First-principles data

Formula; Space group; Method; Remark; Total magnetic moment [μB per formula unit]
Ruddlesden–Popper Sr3V2O7; I4/mmm; r²SCAN+U; the magnetic order is undecided; 0.00
rhombohedral LaFeO3; -; PBEsol+SOC; other calculations of this phase find no net moment; 3.64
strontium silver oxide (Sr4AgO6); C2/c, monoclinic; DFT (r2SCAN); -; 0.00
strontium lanthanum manganese oxide (Sr3LaMn4O10); Pm, monoclinic; r²SCAN+U; -; 0.20